First-principles data

Crystal & Space group & Functional & Result \\
\hline
Sc4AsS4 & I4/m, no. 87 & TM & conventional cell volume (Z = 2) 358.0 Å³ \\
Ga2Te4Se & C2/m & r²SCAN+D3(BJ) & unit-cell volume 428.6 Å³; number of formula units Z 2 \\
Na4Ca(CN2)3 & Im-3m & r²SCAN & cell volume V (28 atoms) 372.7 Å³ \\
HfCr3Al2C2 & P3m1, no. 156 & HSE & unit-cell volume (8 atoms) 95.97 Å³ \\
BAl2P2As & I-4m2, no. 119 & PBE+D3 & cell volume V 219.9 Å³; number of formula units Z 2; volume per atom 18.32 Å³ \\
N & P6_3/mmc, no. 194 & BEEF-vdW & cell volume (4 atoms) 88.01 Å³; volume per atom 22.00 Å³ \\
PrAlO3 & R-3c & GGA-PBEsol & cell volume (hexagonal axes, 30 atoms) 314.2 Å³; volume per atom 10.47 Å³ \\
FrK4Br5 & Immm, no. 71 & r²SCAN & unit cell volume 791.9 Å³; number of atoms in the cell 20; volume per atom 39.59 Å³ \\
TiW2NbC2 & Pm & GGA-PBEsol & volume of the unit cell (Z = 1) 75.96 Å³; volume per atom 12.66 Å³ \\
CeNiPb & P63/mmc & PET-OMat-S (machine-learned potential) & unit-cell volume 136.5 Å³; number of atoms in the cell 6 \\
Zr24RuW7N48 & Cm, no. 8 & r²SCAN & unit cell volume 1995 Å³; number of atoms in the cell 160 \\
Rb3ReO5 & P21 & r²SCAN & volume of the conventional unit cell 726.1 Å³; number of formula units Z 4 \\